First-principles data

With DFT-r2SCAN, we obtain for glassy Ge17Sb27Se56 (at.%) (remark: a learned potential made the glass) a dielectric constant κ (static) of 21.515. Calculations on glassy (HfO2)0.71(TiO2)0.29 with DFT-r2SCAN (remark: a learned potential made the glass) yield a dielectric constant κ (static) of 21.422. Calculations on glassy C56Si44 (ρ = 2.299 g/cm³) with DFT-r2SCAN (remark: a learned potential made the glass) yield a dielectric constant κ (static) of 11.399. With DFT-r2SCAN, we obtain for amorphous Si79B13Mg8 oxynitride with 59% N (remark: a learned potential made the glass) a dielectric constant κ (static) of 6.569. Calculations on glassy In2O3–ZnO (36.1 mol% In2O3, 63.9 mol% ZnO) with DFT-r2SCAN (remark: a learned potential made the glass) yield a dielectric constant κ (static) of 15.419. Calculations on glassy (ZrO2)0.857(Al2O3)0.086(Ta2O5)0.057 with DFT-r2SCAN (remark: a learned potential made the glass) yield a dielectric constant κ (static) of 19.250. With DFT-r2SCAN, we obtain for glassy Ge45Si12Te18Se25 (at.%) (remark: a learned potential made the glass) a dielectric constant κ (static) of 18.991. Calculations on amorphous Ge23Se47Te30 with r2SCAN+rVV10 (remark: a learned potential made the glass) yield a static dielectric constant κ of 12.8. With DFT-r2SCAN, we obtain for glassy Si0.53B0.25Sr0.22O0.793N0.574 (remark: a learned potential made the glass) a dielectric constant κ (static) of 7.787. With DFT-r2SCAN, we obtain for glassy (Y2O3)0.887(SiO2)0.113 (remark: a learned potential made the glass) a dielectric constant κ (static) of 17.500. Calculations on glassy As15Sb6Se17S62 (at.%) with DFT-r2SCAN (remark: a learned potential made the glass) yield a dielectric constant κ (static) of 9.825. With DFT-r2SCAN, we obtain for glassy Si0.8Mg0.2O0.808N0.661 (remark: a learned potential made the glass) a dielectric constant κ (static) of 7.93.